Calculated properties

1. Rh5In6 (Immm, orthorhombic): r2SCAN spectral extent of optical hyperbolicity 0.00 eV, ⟨ε2^inter⟩ (800–2500 nm) 31
2. Ca2SnO4 (Pbam, orthorhombic): evGW0@r2SCAN calculated band gap 4.96 eV; vs observed: band gap = 5.05 eV
3. Sr3Al2Si3 (Cmcm, orthorhombic): r2SCAN absorption cross section per unit volume of a small sphere in water from 400 to 700 nm 14 μm²/μm³, absorption cross section per unit volume of a small sphere in water from 700 to 1350 nm 8.9 μm²/μm³
4. CoNi3Pt4 (I4/mmm, tetragonal): r2SCAN abs(m_spin) on Co (SOC) 2.22 Bohr magnetons, abs(m_spin) on Ni (SOC) 0.97 Bohr magnetons, abs(m_spin) on Pt (SOC) 0.38 Bohr magnetons, net μ_spin (SOC) 6.32 μB per formula unit
5. Li2AgPuCl8 (P-1, triclinic): r2SCAN+rVV10 shifted to the HSE06 gap RI at 589 nm (49° from the c axis) 1.95, principal refractive index at 589 nm (39° from b) 2.22, RI at 589 nm (43° from the c axis) 2.41
6. Sr3IO7 (Cm, monoclinic): r2SCAN antiferromagnetic-to-paramagnetic transition temperature 1.4 K, molecular-field ordering temperature 3.6 K, Curie–Weiss θ -2.5 K, magnon bandwidth W 2.1 meV, max. magnon speed 1.8 km s⁻¹, lowest magnon velocity 0.29 km s⁻¹
7. ordered CdTe0.5Se0.5 (P3m1, trigonal): r2SCAN+rVV10 phonon cutoff frequency 196 cm^-1, frequency of the uppermost LO branch as q → 0 196 cm^-1, centroid of the phonon DOS 111 cm^-1, Debye temperature from the mean lattice vibrational frequency 212 K, widest gap in the phonon density of states 14 cm^-1, ZPVE 20.6 meV/atom; vs observed: CdTe0.5Se0.5 (alloy, wurtzite, P63mc): zone-centre LO phonon = 194 cm⁻¹ (single crystal, 300 K, CdSe-like mode, average of A1 and E1, far-infrared reflectivity)
8. Y2RhSb (Amm2, orthorhombic): r2SCAN λ at the reflectance dip 630 nm, R at the reflectance dip 45 %
9. IrPdSi2 (P2_1/m, monoclinic), (001) surface, d_slab = 12.1 Å: r2SCAN mean NN distance 2.393 Å, distance between the top and bottom atomic planes of the slab 10.69 Å, shortest interatomic distance 2.351 Å
10. Cs2CuNbS4 (Imm2): r2SCAN compression modulus 18 GPa
11. NaLiWCl6 (P-31c, trigonal): r2SCAN+U Curie–Weiss θ -0.92 K
12. Ba2Zn2B6O13 (P-1): r2SCAN highest polar longitudinal optical phonon frequency 1508 cm^-1
13. Nb2AuC (R-3m): PBEsol compression modulus 211 GPa
14. Ag3MnO4 (C2/c, monoclinic): r2SCAN+U elastic modulus c46 6.0 GPa
15. LaCO (C2/m, monoclinic): HSE06 min[E_CB2(k) − E_CB1(k)] for k near the CBM (HSE06, up to 5 eV) 0.81 eV
16. Ba2SrO3 (Immm, orthorhombic), Ba_Sr, at the defect's most favorable μ limit: r2SCAN with HSE06 band edges energy of formation for net charge -1 with the electron chemical potential at the VBM 4.13 eV